YGaSn (P3m1) by r2SCAN → energy above hull 81 meV/atom, cohesive energy 4.03 eV/atom, states at Fermi level 0.05 per eV per atom, unenhanced Sommerfeld coefficient 0.33 mJ/(mol K²), density 6.31 g/cm³, formation energy with spin-orbit coupling -0.626 eV/atom
AgAu2Zn2 (P4/mbm) by r2SCAN → energy above hull 24 meV/atom, cohesive energy 2.70 eV/atom, states at Fermi level 0.24 per eV per atom, unenhanced Sommerfeld coefficient 2.85 mJ/(mol K²), density 12.84 g/cm³, formation energy with spin-orbit coupling -0.176 eV/atom
EuMnSbF (P4/nmm) by r2SCAN → vibrational entropy (50 K) 20.4 J/(mol K), vibrational entropy (100 K) 56.4 J/(mol K), vibrational entropy (200 K) 112.4 J/(mol K), vibrational entropy (298 K) 149.2 J/(mol K), vibrational entropy (600 K) 217.2 J/(mol K), vibrational entropy (1000 K) 267.6 J/(mol K)
LaTi2Ga2 (I4/mmm), at the lattice parameters of LaSc2Ga2 by PBEsol+DMFT → electronic heat capacity coefficient γ 34.790 mJ/(mol K²)
HfO2 (P42/nmc) by r2SCAN → lowest optical phonon at the zone centre (negative if imaginary) 69.00 cm⁻¹, mean linear thermal expansion coefficient at 300 K 10.05 10⁻⁶/K, thermal expansion coefficient across the c axis at 300 K 8.413 10⁻⁶/K, thermal expansion coefficient along the c axis at 300 K 13.31 10⁻⁶/K, mean Grüneisen parameter at 300 K 2.090, heat capacity at constant pressure at 300 K 57.48 J/(mol K); vs observed: HfO2 (monoclinic, P21/c): linear thermal expansion coefficient = 6.3 10⁻⁶/K (298 to 1773 K), linear thermal expansion coefficient = 5.85 10⁻⁶/K (298 to 1273 K); HfO2 (phase not stated): linear thermal expansion coefficient = 6.5 10⁻⁶/K (298 to 573 K, typical insulator ceramic), heat capacity = 60.25 J/(mol K) (298.15 K)
K2LiCu2Cl6 (C2/m) by r2SCAN+rVV10 → energy above hull 57 meV/atom, cohesive energy 3.30 eV/atom, states at Fermi level 0.44 per eV per atom, unenhanced Sommerfeld coefficient 11.4 mJ/(mol K²), density 2.66 g/cm³
V3FeNi2Si3 (Amm2), double counting: fixed, bands: pbesol, kelvin: 600 by PBEsol+DMFT at 600 K with a fixed double counting → magnetic ions' share of the states at the poorer edge of the gap by DMFT, taken as 0 if there is no gap or a wide band sets it 0.00 %, electronic heat capacity coefficient by DMFT 43.2 mJ/(mol K²)
SrLaCu2Sb2 (P-3m1) by r2SCAN+rVV10 → energy above hull 49 meV/atom, cohesive energy 4.21 eV/atom, states at Fermi level 0.37 per eV per atom, unenhanced Sommerfeld coefficient 5.28 mJ/(mol K²), density 6.58 g/cm³, formation energy with spin-orbit coupling -0.873 eV/atom
Mo2WGa3O12 (C2/m) by PBEsol+DMFT → electronic heat capacity coefficient γ 29.93 mJ/(mol K²)
Nd3BeCrS7 (P6_3) by r2SCAN → isochoric heat capacity (50 K) 62 J/(mol K), isochoric heat capacity (100 K) 149 J/(mol K), isochoric heat capacity (200 K) 236 J/(mol K), isochoric heat capacity (298 K) 266 J/(mol K), isochoric heat capacity (600 K) 290 J/(mol K), isochoric heat capacity (1000 K) 296 J/(mol K)
Ca3La2Pt4 (P21/c) by r2SCAN → energy above hull 0.0 meV/atom, cohesive energy 5.17 eV/atom, states at Fermi level 0.35 per eV per atom, unenhanced Sommerfeld coefficient 7.38 mJ/(mol K²), density 8.85 g/cm³, formation energy with spin-orbit coupling -1.031 eV/atom
Co3CuN (Pm-3m) by PBEsol+DMFT at 600 K with a fixed double counting → magnetic ions' share of the states at the poorer edge of the gap by DMFT, taken as 0 if there is no gap or a wide band sets it 0.00 %, electronic heat capacity coefficient by DMFT 105.10 mJ/(mol K²)
AgAlTeS (Cc) by r2SCAN+rVV10 → isochoric heat capacity (50 K) 36.4 J/(mol K), isochoric heat capacity (100 K) 60.4 J/(mol K), isochoric heat capacity (200 K) 82.8 J/(mol K), isochoric heat capacity (298 K) 91.2 J/(mol K), isochoric heat capacity (600 K) 97.2 J/(mol K), isochoric heat capacity (1000 K) 98.8 J/(mol K)
ThCr2Si2-type LaCo2Si2 (I4/mmm) by PBEsol+DMFT → electronic heat capacity coefficient γ 9.545 mJ/(mol K²)
Ba2Pt3AuSi4 (P-4m2) by r2SCAN → energy above hull 142 meV/atom, cohesive energy 5.09 eV/atom, states at Fermi level 0.47 per eV per atom, unenhanced Sommerfeld coefficient 11.1 mJ/(mol K²), density 9.71 g/cm³, formation energy with spin-orbit coupling -0.762 eV/atom
Sc8OS3 (R-3m) by r2SCAN → energy above hull 95 meV/atom, cohesive energy 5.16 eV/atom, states at Fermi level 0.65 per eV per atom, unenhanced Sommerfeld coefficient 18.4 mJ/(mol K²), density 3.36 g/cm³
In3Ti2SnO6 (C2/m) by PBEsol+DMFT → electronic heat capacity coefficient γ 33.92 mJ/(mol K²)
CaMn2PuO6 (Cm) by r2SCAN+U → energy above hull 97 meV/atom, states at Fermi level 0.42 per eV per atom, unenhanced Sommerfeld coefficient 9.9 mJ/(mol K²), density 7.25 g/cm³, states at Fermi level with spin-orbit coupling 0.45 per eV per atom
Ti4PdCu (Cmmm) by PBEsol+DMFT at 600 K with a fixed double counting → magnetic ions' share of the states at the poorer edge of the gap by DMFT, taken as 0 if there is no gap or a wide band sets it 0.00 %, electronic heat capacity coefficient by DMFT 8.64 mJ/(mol K²)
ZrNi2Si2 (I4/mmm), under 10 GPa by PBEsol+DMFT → electronic heat capacity coefficient γ 6.110 mJ/(mol K²)
Ba2CaMgAl2F14 (C2/c) by r2SCAN → vibrational entropy (50 K) 34 J/(mol K), vibrational entropy (100 K) 122 J/(mol K), vibrational entropy (200 K) 306 J/(mol K), vibrational entropy (298 K) 454 J/(mol K), vibrational entropy (600 K) 766 J/(mol K), vibrational entropy (1000 K) 1012 J/(mol K)
Y2O(CN2)2 (C2/c) by r2SCAN → isochoric heat capacity (50 K) 18.9 J/(mol K), isochoric heat capacity (100 K) 63.0 J/(mol K), isochoric heat capacity (200 K) 122.4 J/(mol K), isochoric heat capacity (298 K) 151.2 J/(mol K), isochoric heat capacity (600 K) 189.0 J/(mol K), isochoric heat capacity (1000 K) 207.0 J/(mol K)
V8CrFe3 (C2/m), at the lattice parameters of V8CrW3 by PBEsol+DMFT → electronic heat capacity coefficient γ 56.81 mJ/(mol K²)
ZrMn5Ga7 (Imm2) by r2SCAN → energy above hull 87 meV/atom, cohesive energy 3.45 eV/atom, states at Fermi level 0.43 per eV per atom, unenhanced Sommerfeld coefficient 13.3 mJ/(mol K²), density 7.26 g/cm³
CaPtCu4 (P-6m2) by r2SCAN → energy above hull 25 meV/atom, cohesive energy 4.21 eV/atom, states at Fermi level 0.28 per eV per atom, unenhanced Sommerfeld coefficient 4.02 mJ/(mol K²), density 8.82 g/cm³, formation energy with spin-orbit coupling -0.312 eV/atom
Ti3SnC (Cmcm) by PBEsol+DMFT at 600 K with a fixed double counting → magnetic ions' share of the states at the poorer edge of the gap by DMFT, taken as 0 if there is no gap or a wide band sets it 0.00 %, electronic heat capacity coefficient by DMFT 8.15 mJ/(mol K²)
MnAl (P4/nmm) by r2SCAN → energy above hull 169 meV/atom, cohesive energy 3.57 eV/atom, states at Fermi level 0.40 per eV per atom, unenhanced Sommerfeld coefficient 1.88 mJ/(mol K²), density 4.80 g/cm³; vs observed: MnAl (τ (L1_0), P4/mmm): density = 5.2 g/cm³
LaGaSi (I41md) by r2SCAN → energy above hull 0.0 meV/atom, cohesive energy 4.62 eV/atom, states at Fermi level 0.26 per eV per atom, unenhanced Sommerfeld coefficient 1.86 mJ/(mol K²), density 5.84 g/cm³
Y2RhPt (P4/mmm) by r2SCAN → energy above hull 37 meV/atom, cohesive energy 5.92 eV/atom, states at Fermi level 0.53 per eV per atom, unenhanced Sommerfeld coefficient 5.00 mJ/(mol K²), density 9.62 g/cm³, formation energy with spin-orbit coupling -1.055 eV/atom
MnPtSnO6 (P4_2nm) by r2SCAN+U → isochoric heat capacity (50 K) 17.1 J/(mol K), isochoric heat capacity (100 K) 58.5 J/(mol K), isochoric heat capacity (200 K) 121.5 J/(mol K), isochoric heat capacity (298 K) 160.2 J/(mol K), isochoric heat capacity (600 K) 203.4 J/(mol K), isochoric heat capacity (1000 K) 216.9 J/(mol K)
Ag2HgGeS4 (Pc) by r2SCAN → isochoric heat capacity (50 K) 76.8 J/(mol K), isochoric heat capacity (100 K) 123.2 J/(mol K), isochoric heat capacity (200 K) 168.8 J/(mol K), isochoric heat capacity (298 K) 184.0 J/(mol K), isochoric heat capacity (600 K) 195.2 J/(mol K), isochoric heat capacity (1000 K) 198.4 J/(mol K)
La6IrAg5 (Cmmm) by r2SCAN → energy above hull 24 meV/atom, cohesive energy 4.11 eV/atom, states at Fermi level 0.87 per eV per atom, unenhanced Sommerfeld coefficient 24.6 mJ/(mol K²), density 8.08 g/cm³, formation energy with spin-orbit coupling -0.358 eV/atom